Simulation summary

When holes in triclinic SnZnCu2Se3S in P1, triclinic is calculated with r²SCAN+SOC (remark: The undoped crystal's own electrons and holes change the coefficient by 10 μV/K or more up to 10¹⁸ per cm³ at 300 K, up to 10¹⁹ at 600 K and up to 10²⁰ at 900 K, and the second set's often at heavier doping and lower temperature too. Those values, of which some even have their sign reversed, hang on the gap, and on giving electrons and holes the same relaxation time. r2SCAN usually makes a gap too narrow. HSE06 gives these bands a gap of 0.86 eV), the Seebeck coefficient at 900 K (doping 1e+18 per cm³) is -79 μV/K, the Seebeck coefficient at 900 K (doping 1e+19 per cm³) is 7 μV/K, the Seebeck coefficient at 900 K (doping 1e+20 per cm³) is 295 μV/K and the Seebeck coefficient at 900 K (doping 1e+21 per cm³) is 160 μV/K.

We ran r²SCAN+SOC on holes in TiS5 in Cmcm (remark: The undoped crystal's own electrons and holes change the coefficient by 10 μV/K or more up to 10¹⁹ per cm³ at 300 K, up to 10¹⁹ at 600 K and up to 10²⁰ at 900 K, and the second set's often at heavier doping and lower temperature too. Those values, of which some even have their sign reversed, hang on the gap, and on giving electrons and holes the same relaxation time. r2SCAN usually makes a gap too narrow. HSE06 gives these bands a gap of 0.06 eV) and found that its Seebeck coefficient at 900 K (doping 1e+18 per cm³) is -6 μV/K, its Seebeck coefficient at 900 K (doping 1e+19 per cm³) is 8 μV/K and its Seebeck coefficient at 900 K (doping 1e+20 per cm³) is 78 μV/K.

We ran r²SCAN+SOC on holes in trigonal NbBiBaO6 in P-31c, trigonal (remark: The holes are so heavy that they may hop rather than move in bands, which the calculation assumes) and found that its Seebeck coefficient at 900 K (doping 1e+18 per cm³) is 912 μV/K, its Seebeck coefficient at 900 K (doping 1e+19 per cm³) is 714 μV/K, its Seebeck coefficient at 900 K (doping 1e+20 per cm³) is 516 μV/K and its Seebeck coefficient at 900 K (doping 1e+21 per cm³) is 317 μV/K.

We ran HSE06+SOC on n-type carriers in trirutile zinc tantalate and found that its Seebeck coefficient at 900 K (doping 1e+18 per cm³) is -780 μV/K, its Seebeck coefficient at 900 K (doping 1e+19 per cm³) is -582 μV/K, its Seebeck coefficient at 900 K (doping 1e+20 per cm³) is -384 μV/K and its Seebeck coefficient at 900 K (doping 1e+21 per cm³) is -186 μV/K.

We ran HSE06+SOC on holes in orthorhombic InScBa2S5 in Cmc2_1, orthorhombic and found that its Seebeck coefficient at 900 K (doping 1e+18 per cm³) is 750 μV/K, its Seebeck coefficient at 900 K (doping 1e+19 per cm³) is 552 μV/K, its Seebeck coefficient at 900 K (doping 1e+20 per cm³) is 356 μV/K and its Seebeck coefficient at 900 K (doping 1e+21 per cm³) is 176 μV/K.

When holes in monoclinic Ba(IO3)2 (barium iodate) in C2/c, monoclinic is calculated with r²SCAN+SOC, the Seebeck coefficient at 900 K (doping 1e+18 per cm³) is 800 μV/K, the Seebeck coefficient at 900 K (doping 1e+19 per cm³) is 602 μV/K, the Seebeck coefficient at 900 K (doping 1e+20 per cm³) is 404 μV/K and the Seebeck coefficient at 900 K (doping 1e+21 per cm³) is 206 μV/K.

We ran r²SCAN+SOC on holes in cubic perovskite rubidium magnesium fluoride in Pm-3m, cubic and found that its Seebeck coefficient at 900 K (doping 1e+18 per cm³) is 927 μV/K, its Seebeck coefficient at 900 K (doping 1e+19 per cm³) is 728 μV/K, its Seebeck coefficient at 900 K (doping 1e+20 per cm³) is 530 μV/K and its Seebeck coefficient at 900 K (doping 1e+21 per cm³) is 333 μV/K.

When electrons in Bi2TeS2 in R3m is calculated with HSE06+SOC, the Seebeck coefficient at 900 K (doping 1e+18 per cm³) is -112 μV/K, the Seebeck coefficient at 900 K (doping 1e+19 per cm³) is -193 μV/K and the Seebeck coefficient at 900 K (doping 1e+20 per cm³) is -129 μV/K.